Calculated properties

At the SevenNet-0 (machine-learned potential) level, B2Al4P5As [#156] shows a unit cell volume of 215.4 Å³ and a number of atoms in the cell of 12. At the MACE-MPA-0 (machine-learned potential) level, PbZnO2 [#99] shows a unit cell volume (Z = 1) of 73.60 Å³.